First-principles data

Ba6ZnMn2Cl6F12 (P-3, no. 147) by r²SCAN+U → calculated Eg^dir 4.21 eV
CoIr2Pd3 (R32) by DFT (r2SCAN) (remark: doubtful: it includes the strain energy of another functional's geometry) → formation energy 0.2 eV per atom